EuPaS4 [I41/amd]; DFT-r2SCAN; unit cell volume: 560.4 Å³; number of formula units Z: 4; volume per atom: 23.35 Å³
AgS4I [#88]; WC; unit cell volume: 642.5 Å³; number of formula units Z: 4
Ti4CuZn intermetallic [#123]; PET-OMat-S (machine-learned potential); unit cell volume: 95.13 Å³; number of formula units Z: 1
Ag3SiSe4 [I-42m]; r2SCAN+rVV10; unit cell volume (16 atoms): 393.8 Å³; volume per atom: 24.61 Å³
β-nickel hydride; DFT-PBEsol; unit cell volume: 49.44 Å³; number of atoms in the cell: 8; volume per atom: 6.180 Å³
SrIn5 intermetallic [#191]; optB86b-vdW; unit cell volume: 164.9 Å³; number of atoms in the cell: 6
lithium manganese sulfide LiMn2S4 [#227]; DFT-PBE; unit cell volume (56 atoms): 953.5 Å³
CaPtAl3 [Fmm2]; DFT-PBEsol; unit cell volume: 388.0 Å³; number of atoms in the cell: 20; volume per atom: 19.40 Å³